r2SCAN+U gives CaZnFeAs2O10 (space group P-1) an energy above hull of 88 meV/atom and a density of 4.25 g/cm³. r2SCAN+rVV10 predicts that Ca8Sb5Br (space group I-4) has an energy above hull of 6 meV/atom, a cohesive energy of 3.73 eV/atom, a density of 4.01 g/cm³ and a formation energy with spin-orbit coupling of -1.357 eV/atom.